Calculated properties

Mo₂S₃Se₃W [Cm], ultrathin sheet, 2 layers by PBE+D3(BJ) -> cleavage energy 0.56 J/m^2